Simulation summary

## Rb6AlSb3 [P21/m]
HSE06 with spin–orbit coupling results
Seebeck coefficient S of the undoped material at 600 K: -617 μV/K
Seebeck coefficient S of the undoped material at 900 K: -458 μV/K

## calcium tin oxide (CaSn2O3) [Pnma, No. 62]
r²SCAN with spin–orbit coupling results
Seebeck coefficient S of the undoped material at 900 K: -467 μV/K

## zirconium arsenide (ZrAs2) [Pnma, No. 62]
r²SCAN with spin–orbit coupling results
remark: The undoped crystal's own electrons and holes change the coefficient by 10 μV/K or more up to 10²⁰ per cm³ at 300 K, up to 10²¹ at 600 K and up to 10²¹ at 900 K, and the second set's often at heavier doping and lower temperature too. Those values, of which some even have their sign reversed, hang on the overlap, and on giving electrons and holes the same relaxation time. r2SCAN can close a real gap. HSE06 gives these bands no gap
Seebeck tensor component Scc at 300 K without doping: -17 μV/K
Seebeck tensor component Scc at 600 K without doping: -16 μV/K
Seebeck tensor component Scc at 900 K without doping: -15 μV/K

## barium copper phosphide (BaCu2P4) [Fddd, No. 70]
HSE06 with spin–orbit coupling results
intrinsic Saa(300 K): 19 μV/K
intrinsic Saa(600 K): 23 μV/K
intrinsic Saa(900 K): 19 μV/K
thermoelectric power of the undoped crystal parallel to the b axis at 300 K: -22 μV/K
thermoelectric power of the undoped crystal parallel to the b axis at 600 K: -29 μV/K
thermoelectric power of the undoped crystal parallel to the b axis at 900 K: -20 μV/K

## platinum indium arsenide (Pt5InAs) [P4/mmm, No. 123]
r²SCAN with spin–orbit coupling results
remark: The undoped crystal's own electrons and holes change the coefficient by 10 μV/K or more up to 10²⁰ per cm³ at 300 K, up to 10²¹ at 600 K and up to 10²¹ at 900 K, and the second set's often at heavier doping and lower temperature too. Those values, of which some even have their sign reversed, hang on the overlap, and on giving electrons and holes the same relaxation time. r2SCAN can close a real gap. HSE06 gives these bands no gap
intrinsic Saa(300 K): -2 μV/K
intrinsic Saa(600 K): -2 μV/K
intrinsic Saa(900 K): -3 μV/K
Seebeck tensor component Scc at 300 K without doping: -4 μV/K
Seebeck tensor component Scc at 600 K without doping: -9 μV/K
Seebeck tensor component Scc at 900 K without doping: -16 μV/K

## strontium yttrium copper telluride (SrYCuTe3) [Cmcm, No. 63]
HSE06 with spin–orbit coupling results
intrinsic Saa(600 K): -206 μV/K
intrinsic Saa(900 K): -190 μV/K
thermoelectric power of the undoped crystal parallel to the b axis at 600 K: -82 μV/K
thermoelectric power of the undoped crystal parallel to the b axis at 900 K: -40 μV/K
Seebeck tensor component Scc at 600 K without doping: 423 μV/K
Seebeck tensor component Scc at 900 K without doping: 302 μV/K

## InGeSe [R-3m, No. 166]
HSE06 with spin–orbit coupling results
intrinsic Saa(600 K): -570 μV/K
intrinsic Saa(900 K): -395 μV/K
Seebeck tensor component Scc at 900 K without doping: 34 μV/K

## ZrOTe [P4/nmm, No. 129]
HSE06 with spin–orbit coupling results
intrinsic Saa(600 K): 430 μV/K
intrinsic Saa(900 K): 322 μV/K
Seebeck tensor component Scc at 600 K without doping: 234 μV/K
Seebeck tensor component Scc at 900 K without doping: 223 μV/K

## YGaI [P-3m1]
r²SCAN with spin–orbit coupling results
remark: The undoped crystal's own electrons and holes change the coefficient by 10 μV/K or more up to 10²¹ per cm³ at 300 K, up to 10²¹ at 600 K and up to 10²¹ at 900 K, and the second set's often at heavier doping and lower temperature too. Those values, of which some even have their sign reversed, hang on the overlap, and on giving electrons and holes the same relaxation time. r2SCAN can close a real gap. HSE06 gives these bands no gap
intrinsic Saa(300 K): -52 μV/K
intrinsic Saa(600 K): -73 μV/K
intrinsic Saa(900 K): -81 μV/K
Seebeck tensor component Scc at 300 K without doping: 14 μV/K
Seebeck tensor component Scc at 600 K without doping: 12 μV/K
Seebeck tensor component Scc at 900 K without doping: 9 μV/K

## C12H2AgBr2N4 [P-1, No. 2]
HSE06 with spin–orbit coupling results
intrinsic thermopower along the third most conductive direction at 300 K: 151 μV/K
intrinsic thermopower along the third most conductive direction at 600 K: 80 μV/K
intrinsic thermopower along the third most conductive direction at 900 K: 59 μV/K

## β-ZnP2 [P21/c]
HSE06 with spin–orbit coupling results
undoped Seebeck coefficient along the best-conducting direction at 900 K: -49 μV/K
undoped Seebeck coefficient along the second-best conducting direction at 900 K: 385 μV/K
intrinsic thermopower along the third most conductive direction at 900 K: -174 μV/K

## YAg3S3 [R-3]
r²SCAN with spin–orbit coupling results
intrinsic Saa(900 K): 138 μV/K
Seebeck tensor component Scc at 900 K without doping: -639 μV/K

## tetragonal TlInSe2 [I4/mcm]
HSE06 with spin–orbit coupling results
intrinsic Saa(600 K): 192 μV/K
intrinsic Saa(900 K): 135 μV/K
Seebeck tensor component Scc at 600 K without doping: -598 μV/K
Seebeck tensor component Scc at 900 K without doping: -452 μV/K

## Sr3Ge2N2 [P21/m, No. 11]
r²SCAN with spin–orbit coupling results
remark: The undoped crystal's own electrons and holes change the coefficient by 10 μV/K or more up to 10²¹ per cm³ at 300 K, up to 10²¹ at 600 K and up to 10²¹ at 900 K, and the second set's often at heavier doping and lower temperature too. Those values, of which some even have their sign reversed, hang on the overlap, and on giving electrons and holes the same relaxation time. r2SCAN can close a real gap. HSE06 gives these bands no gap
intrinsic thermopower along the third most conductive direction at 300 K: 0 μV/K
intrinsic thermopower along the third most conductive direction at 600 K: -1 μV/K
intrinsic thermopower along the third most conductive direction at 900 K: -2 μV/K

## SrGaAsO [P63mc, No. 186]
r²SCAN with spin–orbit coupling results
intrinsic Saa(900 K): -630 μV/K

## iridium tin boride (Ir6Sn5B2) [P-62m, No. 189]
HSE06 with spin–orbit coupling results
Seebeck coefficient S of the undoped material at 300 K: -1 μV/K
Seebeck coefficient S of the undoped material at 600 K: 3 μV/K
Seebeck coefficient S of the undoped material at 900 K: 6 μV/K